Computed values

Compound; Symmetry; Functional; Remark; Result
ordered AlS0.5Se0.5; No. 187; LDA+SOC; -; cell volume (8 atoms) 179.2 Å³
Ge2O; No. 164; PBEsol; doubtful: it relaxed to a cell whose proportions differ from the given one's by over 8%; "cell volume 42.33 Å³; number of formula units Z 1"
BiInHf2O8; No. 3; r²SCAN; -; "cell volume 151.2 Å³; number of atoms in the cell 12; volume per atom 12.60 Å³"
CuAuSn8; No. 21; PW91; -; cell volume (20 atoms) 518.9 Å³
titania-II; No. 60; Buckingham (force field); -; cell volume (Z = 4) 120.0 Å³
ScBi2InO6; No. 148; PBEsol; -; "cell volume (hexagonal axes) 428.4 Å³; number of formula units Z 3; volume per atom 14.28 Å³"
RbIr2As2; I4/mmm; r²SCAN; -; "cell volume (Z = 2) 227.6 Å³; volume per atom 22.76 Å³"
indium(III) nitride (InN); No. 216; r2SCAN+D4; -; "cell volume 124.4 Å³; number of atoms in the cell 8"
FeGa2Al6; P-62m; SevenNet-l3i5 (machine-learned potential); -; "cell volume 141.1 Å³; number of atoms in the cell 9; volume per atom 15.68 Å³"
WAg; No. 221; MACE-MPA-0 (machine-learned potential); -; "cell volume (Z = 1) 33.45 Å³; volume per atom 16.73 Å³"
ZrCo3Si2; No. 12; r2SCAN+rVV10; -; cell volume (Z = 6) 457.9 Å³
Li2Rh2US6; No. 12; r²SCAN; -; "cell volume 405.5 Å³; number of atoms in the cell 22"